First-principles data

Q: What does r2SCAN+rVV10 give for C18H36La2O18S6 [P-1]?
A: The C 2p orbital occupancy per atom is 2.6, the C 2p-band center vs. VBM (occupied states) is -5.81 eV, the O 2p orbital occupancy per atom is 4.7, the O 2p-band center vs. VBM (occupied states) is -4.25 eV, the S 3p orbital occupancy per atom is 4.0 and the S 3p-band center vs. VBM (occupied states) is -2.40 eV.

Q: What does r²SCAN give for SbP4O12 [P2_1]?
A: The Sb 5s orbital occupancy per atom is 1.3, the Sb 5s-band center vs. VBM (occupied states) is -7.54 eV, the Sb 5p orbital occupancy per atom is 1.2, the Sb 5p-band center vs. VBM (occupied states) is -7.19 eV, the P 3p orbital occupancy per atom is 1.0 and the P 3p-band center vs. VBM (occupied states) is -6.97 eV.

Q: What does r²SCAN give for pyrite FeS2 [Pa-3]?
A: The Fe 3d orbital occupancy per atom is 6.9, the Fe 3d-band center vs. VBM (occupied states) is -0.96 eV, the S 3p orbital occupancy per atom is 4.3 and the S 3p-band center vs. VBM (occupied states) is -4.48 eV.

Q: What does r2SCAN+rVV10 give for Nb2SiTe4 [P2_1/c]?
A: The Nb 4d orbital occupancy per atom is 4.4, the Nb 4d-band center vs. VBM (occupied states) is -2.63 eV, the Si 3p orbital occupancy per atom is 2.7, the Te 5s orbital occupancy per atom is 1.8, the Te 5s-band center vs. VBM (occupied states) is -11.55 eV and the Te 5p orbital occupancy per atom is 4.1.

Q: What does r2SCAN+U+rVV10 give for GdCrBr6 [C2]?
A: The Gd 5d orbital occupancy per atom is 1.7, the Gd 4f orbital occupancy per atom is 7.1, the Gd 4f-band center vs. VBM (occupied states) is -3.81 eV, the Cr 3d orbital occupancy per atom is 4.5, the Cr 3d-band center vs. VBM (occupied states) is -2.09 eV and the Br 4p orbital occupancy per atom is 5.3.

Q: What does r²SCAN give for CaLaMgNbO6 [Cm]?
A: The La 5d orbital occupancy per atom is 1.2, the La 5d-band center vs. VBM (occupied states) is -2.34 eV, the La 4f orbital occupancy per atom is 0.2, the La 4f-band center vs. VBM (occupied states) is -1.36 eV, the Nb 4d orbital occupancy per atom is 2.5 and the Nb 4d-band center vs. VBM (occupied states) is -3.29 eV.

Task: estimate the r2SCAN+U result for CoGaO3 [R-3].
Answer: O 2p orbital occupancy per atom 4.9 and O 2p-band center vs. VBM (occupied states) -3.15 eV

Task: estimate the r2SCAN+rVV10 result for CuHgSBr [Pmma].
Answer: Br 4p orbital occupancy per atom 5.7 and Br 4p-band center vs. VBM (occupied states) -3.15 eV